Simulation summary

We ran r2SCAN meta-GGA on B2 CuPd (Pm3̄m, cubic) (remark: doubtful) and found that its density of states N(E) averaged over approximately EF ± 0.2 eV is 0.580 states/eV per atom.
We ran r2SCAN meta-GGA on Fe₂BeSi (P4/mmm, tetragonal) and found that its D_calc is 6.25 g/cm3, its formation energy with respect to competing phases is 127 meV per atom, its atomization energy per atom is 4.56 eV per atom and its electronic density of states at the Fermi level N(EF) is 0.54 per eV per atom.